Computed values

At the r²SCAN level, La4O4Se3 [Amm2] (remark: without LO-TO splitting) shows a highest phonon wavenumber at q = 0 (without LO–TO splitting) of 471 cm-1. According to r2SCAN with spin–orbit coupling, holes in Ba3YIrO6 [R-3c] (remark: The holes are so heavy that they may hop rather than move in bands, which the calculation assumes) has a highest power factor normalised by the relaxation time at 300 K of 6.1 ×10¹⁰ W/(m K² s), a highest power factor normalised by the relaxation time at 600 K of 4.8 ×10¹⁰ W/(m K² s) and a highest power factor normalised by the relaxation time at 900 K of 3.8 ×10¹⁰ W/(m K² s). According to GGA-PBEsol, AuIn2Bi [R3m] has a density of states N(E) averaged over approximately EF ± 0.2 eV of 0.437 states/eV per atom and a Fermi velocity averaged over the Fermi surface of 8.587 10⁵ m/s. According to HSE, C on N's site next to Ca on Al's site in wurtzite AlN [P63mc] (remark: shallow levels aren't counted) has a lowest stable charge state q_min of -2 e. At the r2SCAN with HSE06 band edges level, the a-HfO2/crystalline Ta3MoN4 interface, with 4.5 O/nm² at the interface (remark: a learned potential made the glass; doubtful) shows a p-SBH of 3.326 eV. According to DD-RSH-CAM, a native O interstitial in tantalum(V) oxide [Cm] (remark: further charges may be stable) has a triple donor level (2+/3+) above Ev of 1.28 eV, a triple donor level (2+/3+) below Ec of 4.50 eV, a transition level (2−/2+) above Ev of 2.30 eV and a transition level (2−/2+) below Ec of 3.47 eV. At the GGA-PBEsol level, Ce2N2Se [P-3m1] (biaxially strained by -3% in the (0001) plane) shows an energy difference ΔE with respect to the unstrained lattice of 27.07 meV atom⁻¹ and a mean biaxial stress (tension positive) of -8.216 GPa. According to r²SCAN, Nb3N5 [Cmcm] has a computed electronic band gap of 1.09 eV. At the r²SCAN level, Ni5GaS [P4/mmm] (remark: metallic, and in good metals electrons carry most of the heat) shows an electronic thermal conductivity κe at 300 K estimated using the Wiedemann-Franz law of 23 W/(m·K), a ratio of bulk modulus to shear modulus of 2.63, a longitudinal wave velocity of 5.94 km s⁻¹, a transverse acoustic velocity of 2.98 km s⁻¹, a mean acoustic wave velocity of 3.35 km s⁻¹, a TD of 444 K and a glass limit of κ_lat of 1.3 W/(m·K). At the r2SCAN+rVV10 level, Rb2HfI5Br [I4mm] shows a Hf quadrupolar coupling constant CQ (absolute value) of 625 MHz, a highest nuclear quadrupole resonance frequency of hafnium of 134 MHz, a Vzz at the Br nucleus of 11.6 ×10²¹ V/m², a bromine electric field gradient (EFG) asymmetry parameter of 0.00, a Br quadrupolar coupling constant CQ (absolute value) of 86.4 MHz and a highest nuclear quadrupole resonance frequency of bromine of 43.2 MHz. According to r²SCAN, DyRh2Si2 [I4/mmm] has a phonon energy at 50% accumulation of the 77 K electrical resistivity of 13 meV. According to r2SCAN+rVV10, IrIn31Sb32 [Cm] has a magnetic moment of 0.00 μ_B/atom. At the r2SCAN+rVV10 level, LiUO2(PO4)·4H2O [P4/n] shows a r.m.s. amplitude of thermal vibration of Li along the c-axis at T = 298 K of 0.146 Å, a root mean square atomic displacement (Li, ⊥ c, 298 K) of 0.149 Å, a r.m.s. amplitude of thermal vibration of U along the c-axis at T = 298 K of 0.112 Å, a root mean square atomic displacement (U, ⊥ c, 298 K) of 0.087 Å, a r.m.s. amplitude of thermal vibration of H along the c-axis at T = 298 K of 0.186 Å and a root mean square atomic displacement (H, ⊥ c, 298 K) of 0.194 Å. At the r2SCAN+rVV10 level, CsHoGeSe3 [P2_1/m] shows a formation enthalpy of -1.45 eV/atom. According to r²SCAN, zinc(II) sulfide [P3m1] has a phonon cutoff frequency of 343 cm-1, a highest LO phonon frequency at Γ of 343 cm-1, a centroid of the phonon DOS of 213 cm-1, a TD derived from the average phonon frequency of 409 K, a width of the largest phonon bandgap of 63 cm-1 and a zero-point energy of 39.6 meV atom⁻¹. Experiment gives ZnS (ZnS structure) a zone-centre LO phonon of 350 cm⁻¹ (infrared reflectivity oscillator fit). Experiment gives ZnS (zincblende, F-43m) a Debye temperature of 315 K. At the HSE level, a (0001)-oriented NiMnF6 surface [R-3] (terminated by a half layer of Ni, with 3 F beneath, from the bulk band edges) shows an E_vac − E_VBM of 11.10 eV.